Simulation summary

Crystal, Space group, System, Theory, Result, measured
CrVO₄-III, -, transition: Néel, "HSE06 fit to orders, Monte Carlo", "T_N (HSE06, fit to magnetic configurations) 29 K", Néel temperature 50 K
Ni3CuAl6, P3m1, -, SOGGA, volume per atom 13.7 Å³/atom, -
Mg₃Sc₂TaN₆, "C2/m, #12", -, DFT (r2SCAN), width of the photon-energy range with hyperbolic dispersion 0.00 eV; average interband ε₂ between 800 and 2500 nm 6.9, -
MgTl₂Cl₄, "C2/m, #12", "(0 1 0) facet, 9.5 Å film", hybrid DFT (HSE06), computed bandgap 4.55 eV, -